First-principles data

La-Mg-Cu compound LaMg4Cu2 in Cmmm by r²SCAN => reflectance at 450 nm 56 %, reflectance at 550 nm 71 %, reflectance at 633 nm 72 %, reflectance at 650 nm 72 %
Mg-Pd-In compound MgPd2In in P4/mmm by r²SCAN => reflectance at 450 nm 38 %, reflectance at 550 nm 53 %, reflectance at 633 nm 70 %, reflectance at 650 nm 73 %
strontium rhodium hydride (SrRh2H7) in Cmmm by r²SCAN => reflectance at 450 nm 43 %, reflectance at 550 nm 57 %, reflectance at 633 nm 58 %, reflectance at 650 nm 58 %
Cu-Sn compound Cu3Sn4 in R-3m by r²SCAN => reflectance at 450 nm 75 %, reflectance at 550 nm 79 %, reflectance at 633 nm 78 %, reflectance at 650 nm 78 %